{"compound": "TlTaO3", "space_group": "P-31c", "method": "r2SCAN+rVV10", "occupation n_2p per O atom": 4.9, "band center ε_2p − E_VBM of occupied O states [eV]": -3.56}